| Compound | Space group | Functional | Remark | Result |
|---|---|---|---|---|
| Mn2HfSnO6 | R3, #146 | r2SCAN+U | - | volume of the unit cell (hexagonal axes, Z = 3) 358.5 Å³ |
| BaSrPd2P2 | P-3m1, #164 | r2SCAN+SOC | - | volume of the unit cell 139.2 Å³; number of formula units Z 1 |
| hexagonal lanthanum(III) oxide | P-3m1, #164 | PBEsol+D3(BJ) | - | cell volume V (Z = 1) 77.69 Å³ |
| Cu3VO4 | I-42m | r2SCAN | - | unit cell volume 184.5 Å³; number of formula units Z 2 |
| Sn2GeSe6 | P-31m, #162 | r2SCAN+D3(BJ) | - | cell volume V 227.2 Å³; number of atoms in the cell 9 |
| MnVO4 | P-1 | r2SCAN+U | - | unit cell volume (12 atoms) 121.8 Å³; volume per atom 10.15 Å³ |
| RbCuAlN2 | P-4m2 | PBEsol | - | unit cell volume (Z = 1) 82.62 Å³; volume per atom 16.52 Å³ |
| CdHg3Mg4S2Se6 | Cm | PBEsol | - | unit cell volume 850.6 Å³; number of formula units Z 2; volume per atom 26.58 Å³ |
| PtSb2 (platinum diantimonide) | Fm-3m, #225 | BEEF-vdW | - | volume of the conventional unit cell (Z = 4) 297.5 Å³ |
| LiMnF3 | R-3c | MACE-MPA-0 (machine-learned potential) | not the ground state | cell volume (hexagonal axes, Z = 6) 380.3 Å³ |
| Ga3AlP4 | Cm | rVV10 | - | volume of the conventional unit cell 337.4 Å³; number of formula units Z 2; volume per atom 21.09 Å³ |
| SrAgRhH6 | F-43m, #216 | PBEsol | - | unit cell volume (36 atoms) 363.8 Å³; volume per atom 10.10 Å³ |
| Bi2Ta3NbGe4Sb2 | I4mm | PBE | - | cell volume 489.0 Å³; number of atoms in the cell 24 |
| AgCuNiBi | F-43m, #216 | PET-OMat-S (machine-learned potential) | - | cell volume 275.6 Å³; number of atoms in the cell 16 |
| BiCdO3 | R3, #146 | r2SCAN+rVV10 | - | cell volume V (hexagonal axes, 30 atoms) 426.3 Å³ |
| A15 vanadium-gallium | - | B3LYP | - | volume of the conventional unit cell 119.1 Å³; number of atoms in the cell 8 |